DFT results

compound, symmetry, case, theory, remark, result, experiment
AgGaTeS, Cc, -, HSE, -, calculated E_gap 1.63 eV, -
(100)-oriented CsCl-type MgO surface, -, -, r²SCAN, -, surface energy σ 0.65 J/m2, "MgO (phase not stated): surface energy = 1.2 J/m² ((100) face, 77 K, effective fracture surface energy, in liquid N2, cleavage)"
C10H12N2O2S, "P-1, #2", -, r²SCAN+rVV10, -, electron effective mass m_e* at 4° from a 2.2 m_e; electron effective mass at 7° from the b axis 19 m_e; electron effective mass m_e* at 3° from the (001) normal 36 m_e, -
a-Ge33Te67, -, -, r²SCAN+rVV10, a learned potential made the glass; this method failed its lab check; its conductivities tend to be low, thermal conductivity at 600 K from Allen-Feldman theory 0.140 W m⁻¹ K⁻¹, -
Cs3Tm3PuS8, "R-3m, #166", -, HSE, 4f levels left out, calculated direct gap E_g^dir 2.08 eV, -
Hf5MnSb2, I4/mcm, -, r²SCAN, -, ρ × λ (worst axis) 29.0 ×10⁻¹⁶ Ω m²; transport spin polarization P_t -40 %, -
Sr3O2(SO4), P-1, -, r²SCAN, -, ΔH_f -2.52 eV per atom, -
Hf2Au3Zn, "P4mm, #99", -, r²SCAN, -, D_calc 15.53 g/cm3; nearest-neighbor distance averaged over all atoms 2.836 Å; a 3.474 Å; c 8.977 Å; average of the 10 shortest interatomic distances from the Zn site 2.875 Å, -
CaAg2Si2, I4/mmm, +2.4% biaxial strain in the (100) plane, r²SCAN, -, c 10.80 Å; D_calc 5.278 g/cm3; nearest-neighbor distance averaged over all atoms 2.613 Å; shortest Ag nearest-neighbour distance 2.616 Å; maximum first-shell Ag–neighbour separation r_max 2.655 Å; (100) out-of-plane strain -1.692 %, -
Bi5In2O12, "C2/m, #12", -, r²SCAN, -, "current spin polarization (I_maj − I_min)/(I_maj + I_min) 0.00 %; lowest Drude plasma frequency in any crystal direction 0.38 eV; maximum directional plasma frequency ω_p,max 2.14 eV; ρλ figure of merit 50.0 10⁻¹⁶ Ω m²; product of bulk resistivity and mean free path along the most favourable axis 21.2 10⁻¹⁶ Ω m²; ρλ figure of merit along the least favorable axis 453.6 10⁻¹⁶ Ω m²", -
SiSn, "P-6m2, #187", +1% biaxial strain parallel to (0001), GGA-PBEsol, -, atomic volume 27.3 Å3/atom, -
CdxPd1−xSe (x = 0.75), "P63mc, #186", configurationally random alloy, r²SCAN+rVV10, "The cell didn't keep the structure that is given, since its atoms moved up to 1.1 Å from their sites and it was strained by 6%, so its values are those of a distorted form", mixing energy 78.0 meV/atom; interaction parameter of mixing Ω_mix 0.832 eV per shared site; spin magnetisation per atom 0.00 μ_B/atom; D_calc 6.11 g/cm3; departure of the cell volume from Vegard's law (positive if larger) -2.4 %, -
W2ReC3, "P63/mmc, #194", -, r²SCAN, -, shear modulus of elasticity 316 GPa; Young's modulus 754 GPa, -
Sn4SSe2Te, "P4/mmm, #123", -, MACE-MPA-0 (machine-learned potential), -, incompressibility 46 GPa, -
Y4InC2Bi, "P-6m2, #187", -, r²SCAN, "metallic, and in good metals electrons carry most of the heat", Pugh's ductility index (B/G) 1.67; speed of sound (longitudinal) 4.73 km s⁻¹; v_t 2.73 km s⁻¹; mean sound velocity v_m 3.03 km s⁻¹; Debye temperature 317 K; minimum lattice thermal conductivity 0.70 W m⁻¹ K⁻¹, -
amorphous 24.2Nb2O5-46SiO2-29.8GeO2 (mol%), -, -, r²SCAN+rVV10, a learned potential made the glass; the cells have voids; this method failed its lab check; its conductivities tend to be low, thermal conductivity at 600 K from Allen-Feldman theory 0.735 W m⁻¹ K⁻¹, -
ZrPt2In7, "I4/mmm, #139", -, r²SCAN, -, DOS(E_F) 0.29 per eV per atom, -
KCdGeAs2, "P-1, #2", -, r²SCAN+rVV10, -, electron band mass 0.44 m_e, -
La2FeAgC, P4/mmm, -, r²SCAN, -, imaginary part of the interband dielectric function at 0.5 eV 54; imaginary part of the interband dielectric function at 0.75 eV 36; imaginary part of the interband dielectric function at 1 eV 23; imaginary part of the interband dielectric function at 1.25 eV 17; imaginary part of the interband dielectric function at 1.5 eV 16; imaginary part of the interband dielectric function at 2 eV 16, -
C7H6NNaO3S2, "P212121, #19", -, r²SCAN+rVV10, -, electron occupation of the 2p subshell per carbon atom 2.8; barycentre of the filled part of the C 2p band referenced to the valence band edge E_v -5.03 eV; electron occupation of the 2p subshell per oxygen atom 4.9; barycentre of the filled part of the O 2p band referenced to the valence band edge E_v -4.11 eV; electron occupation of the 2p subshell per nitrogen atom 3.8; barycentre of the filled part of the N 2p band referenced to the valence band edge E_v -3.57 eV, -
RuCoNiAl3, P4mm, "+2% biaxial strain in the (110) plane, other dimensions held", HSE, -, min. optical phonon freq. at Γ (imag. as negative) 123.9 cm⁻¹, -
(110)-oriented BaAl2 surface, "Fd-3m, #227", "top layer a half layer of Al, then BaAl", r²SCAN, -, vacuum work function 3.18 eV, -
Ga2Al2AsBi3, "P3m1, #156", -, PET-OMat-S (machine-learned potential), -, Hill shear modulus 22.37 GPa; Hill Young's modulus E_H 56.44 GPa; C11 71.14 GPa; C12 29.03 GPa; C13 17.02 GPa; C33 86.40 GPa, -
CaBi2B4O10, "P-1, #2", valence-band holes, HSE06+SOC, -, thermopower S with 1e+18 carriers/cm³ at 600 K 733 μV K⁻¹; thermopower S with 1e+19 carriers/cm³ at 600 K 534 μV K⁻¹; thermopower S with 1e+20 carriers/cm³ at 600 K 335 μV K⁻¹; thermopower S with 1e+21 carriers/cm³ at 600 K 127 μV K⁻¹, -